Simulation summary

At the r²SCAN level, Ti3GaN4 in Pm-3m shows a coefficient of linear expansion at room temperature averaged over the three principal axes of 8.283 ppm/K, a thermodynamic Grüneisen parameter γ_th at room temperature of 1.971, a heat capacity C_p at room temperature of 157.44 J/(mol K) and a 298.15 K entropy of 141.12 J/(mol K).

At the PBEsol+DMFT level, SrCaCu2O4 in I4/mmm shows a Sommerfeld coefficient γ of 6.856 mJ/(mol K²).

According to PBEsol+DMFT, the GaCoRhNb (110) surface in F4̄3m, No. 216 (4.3 Å film) has a Sommerfeld coefficient γ of 12.432 mJ/(mol K²).

According to r²SCAN, Ni₃VZrSc in R3m, No. 160 has an energy above hull (E_hull) of 80 meV/atom, an atomization energy per atom of 5.05 eV/atom, a density of states at the Fermi energy of 0.81 per eV per atom, a band-structure Sommerfeld coefficient γ_band of 11.46 mJ/(mol K²) and a ρ of 7.00 g/cm3.

According to r²SCAN, CrNbN in P4/nmm has an energy above hull (E_hull) of 70 meV/atom, an atomization energy per atom of 5.73 eV/atom, a density of states at the Fermi energy of 0.41 per eV per atom, a band-structure Sommerfeld coefficient γ_band of 2.88 mJ/(mol K²) and a ρ of 7.78 g/cm3.

According to r²SCAN, Ga₄Zn₃Ca₂Ge in P4̄m2, No. 115 has an energy above hull (E_hull) of 52 meV/atom, an atomization energy per atom of 2.76 eV/atom, a density of states at the Fermi energy of 0.22 per eV per atom, a band-structure Sommerfeld coefficient γ_band of 5.1 mJ/(mol K²) and a ρ of 5.47 g/cm3.

According to r²SCAN, In₅Ag₁₃ in Pm, No. 6 has an energy above hull (E_hull) of 39 meV/atom, an atomization energy per atom of 2.76 eV/atom, a density of states at the Fermi energy of 0.24 per eV per atom, a band-structure Sommerfeld coefficient γ_band of 10.1 mJ/(mol K²) and a ρ of 9.72 g/cm3.

At the r²SCAN level, Zr₃Sc₂ in R3̄m, No. 166 shows an energy above hull (E_hull) of 90 meV/atom, an atomization energy per atom of 4.95 eV/atom, a density of states at the Fermi energy of 1.39 per eV per atom, a band-structure Sommerfeld coefficient γ_band of 16.40 mJ/(mol K²) and a ρ of 5.08 g/cm3.

At the r²SCAN+U level, AgFeF5 in C2/c shows a molar heat capacity at constant volume at 50 K of 37.1 J/(mol K), a molar heat capacity at constant volume at 100 K of 81.2 J/(mol K), a molar heat capacity at constant volume at 200 K of 128.8 J/(mol K), a molar heat capacity at constant volume at 298 K of 149.1 J/(mol K), a molar heat capacity at constant volume at 600 K of 167.3 J/(mol K) and a molar heat capacity at constant volume at 1000 K of 172.2 J/(mol K).

At the PBEsol+DMFT level, TiNb2C in P63/mmc shows a Sommerfeld coefficient γ of 14.668 mJ/(mol K²).

According to r²SCAN, GaNi₃Mn₂ in P3̄m1, No. 164 has an energy above hull (E_hull) of 16 meV/atom, an atomization energy per atom of 4.22 eV/atom, a density of states at the Fermi energy of 0.75 per eV per atom, a band-structure Sommerfeld coefficient γ_band of 10.56 mJ/(mol K²) and a ρ of 8.11 g/cm3.

According to r²SCAN, Rh₃VLa₂As₄ in P4̄m2, No. 115 has an energy above hull (E_hull) of 41 meV/atom, an atomization energy per atom of 5.08 eV/atom, a density of states at the Fermi energy of 0.39 per eV per atom, a band-structure Sommerfeld coefficient γ_band of 9.1 mJ/(mol K²) and a ρ of 8.21 g/cm3.

At the PBEsol+DMFT level, Ni₅Si in Cmmm, No. 65 shows a Sommerfeld coefficient γ of 26.880 mJ/(mol K²).

According to r²SCAN, Zr₂GeTe in R3m, No. 160 has an energy above hull (E_hull) of 24 meV/atom, an atomization energy per atom of 5.35 eV/atom, a density of states at the Fermi energy of 0.10 per eV per atom, a band-structure Sommerfeld coefficient γ_band of 0.96 mJ/(mol K²), a ρ of 7.01 g/cm3 and a formation energy per atom including spin-orbit coupling of -0.964 eV/atom.

According to GGA-PBEsol, PtTiSi in Pnma, No. 62 has a wavenumber of the lowest-lying optical phonon at the Brillouin zone centre (negative if imaginary) of 78.76 1/cm, a coefficient of linear expansion at room temperature averaged over the three principal axes of 7.556 ppm/K, a thermodynamic Grüneisen parameter γ_th at room temperature of 1.850, a heat capacity C_p at room temperature of 67.02 J/(mol K) and a 298.15 K entropy of 80.07 J/(mol K).

At the PBEsol+DMFT level, ZnCoEr in Imma, No. 74 shows a Sommerfeld coefficient γ of 6.192 mJ/(mol K²).

According to PBEsol+DMFT, Sc5CoGa4 in P4/mmm (-3% biaxial strain in the (001) plane, other dimensions held) has a Sommerfeld coefficient γ of 16.45 mJ/(mol K²).

According to r²SCAN, Sc5Zr3 in Cmmm has an energy above hull (E_hull) of 74 meV/atom, an atomization energy per atom of 4.59 eV/atom, a density of states at the Fermi energy of 1.30 per eV per atom, a band-structure Sommerfeld coefficient γ_band of 24.48 mJ/(mol K²) and a ρ of 4.32 g/cm3.

According to r²SCAN+rVV10, Al₂Si₂O₉H₄ in Cc, No. 9 has a S_vib at 50 K of 7 J/(mol K), a S_vib at 100 K of 34 J/(mol K), a S_vib at 200 K of 114 J/(mol K), a S_vib at 298 K of 196 J/(mol K), a S_vib at 600 K of 398 J/(mol K) and a S_vib at 1000 K of 580 J/(mol K). Experiment gives it a standard entropy of 47.1 cal/(mol K) (dickite, 298 K).

At the r²SCAN+rVV10 level, TaW2Se2S4 in P3m1 shows an energy above hull (E_hull) of 62 meV/atom, an atomization energy per atom of 5.62 eV/atom, a density of states at the Fermi energy of 0.13 per eV per atom, a band-structure Sommerfeld coefficient γ_band of 2.88 mJ/(mol K²), a ρ of 7.71 g/cm3 and a formation energy per atom including spin-orbit coupling of -0.845 eV/atom.

According to r²SCAN, NaCl-type TbS has a S_vib at 50 K of 8.8 J/(mol K), a S_vib at 100 K of 24.4 J/(mol K), a S_vib at 200 K of 49.6 J/(mol K), a S_vib at 298 K of 67.2 J/(mol K), a S_vib at 600 K of 100.6 J/(mol K) and a S_vib at 1000 K of 125.8 J/(mol K).

According to a learned potential, harmonic, at constant volume, without any electrons' part, on a structure that the potential relaxed and DFT didn't, Sn₂Zn₇Na₂As₈ in P4̄m2, No. 115 has a harmonic heat capacity at 298 K by a learned potential of 450 J/(mol K).

At the r²SCAN+rVV10 level, Bi₂CuY₆ in P6̄2m, No. 189 shows an energy above hull (E_hull) of 0.0 meV/atom, an atomization energy per atom of 4.51 eV/atom, a density of states at the Fermi energy of 0.61 per eV per atom, a band-structure Sommerfeld coefficient γ_band of 12.96 mJ/(mol K²), a ρ of 6.67 g/cm3 and a formation energy per atom including spin-orbit coupling of -0.571 eV/atom.

According to r²SCAN, CuO in P4₂/mmc, No. 131 has a coefficient of linear expansion at room temperature averaged over the three principal axes of 3.761 ppm/K, a thermodynamic Grüneisen parameter γ_th at room temperature of 0.547, a heat capacity C_p at room temperature of 41.38 J/(mol K) and a 298.15 K entropy of 44.86 J/(mol K). Measurements on CuO (C2/c) find a linear thermal expansion coefficient of 9.3 10⁻⁶/K (mean) and a heat capacity of 44.3 J/(mol K) (298.15 K). Measurements on CuO (monoclinic, C2/c) find a standard entropy of 43 J/(mol K).